DFT results

According to r2SCAN+rVV10, GaSeBr (Pmn2₁, #31) has an energy above the convex hull of 0.0 meV per atom, a cohesive energy of the solid of 3.23 eV atom⁻¹ and a mass density of 4.63 g/cm^3. In experiments on GaSeBr (phase not stated), the density is 3.96 g/cm³.
At the r2SCAN level, CoRb₂H₅ (P4/mmm, #123) shows an energy above the convex hull of 65 meV per atom, a cohesive energy of the solid of 2.41 eV atom⁻¹ and a mass density of 3.02 g/cm^3.